[r²SCAN+rVV10] PbCl2-type BaBrCl: volume of the conventional unit cell (Z = 4) = 369.8 Å³
[LAK] Co2IrSc [P4/mmm, tetragonal] (remark: doubtful: a missing or small moment may come from starting with too little spin, or none): volume of the unit cell = 54.96 Å³, number of atoms in the cell = 4
[PBEsol] MnVC2 [P-6m2]: unit-cell volume (4 atoms) = 32.98 Å³
[PET-OMAD-S (machine-learned potential)] CuPt-ordered In2SbAs [R3m, rhombohedral]: cell volume (hexagonal axes) = 376.7 Å³, number of atoms in the cell = 12, volume per atom = 31.40 Å³
[r2SCAN] Hf2TiRh [P4/mmm]: volume of the unit cell (4 atoms) = 73.76 Å³
[r²SCAN+U] Cr2BaNaF9 [P21/c, monoclinic]: volume of the conventional unit cell (52 atoms) = 682.8 Å³
[HSE06] MnCrAs2 [Pmn21, orthorhombic] (remark: doubtful: it relaxed to a cell whose proportions differ from the given one's by over 8%): volume of the unit cell (8 atoms) = 141.7 Å³
[HSEsol] RbCs2I3 [P-3m1, trigonal]: cell volume V (Z = 1) = 321.8 Å³